Formula; Space group; Theory; Calculated direct band gap [eV]; Calculated SOC-corrected band gap [eV]
C14H6F8Si; C2/c; HSE06 hybrid DFT; 3.73; 3.73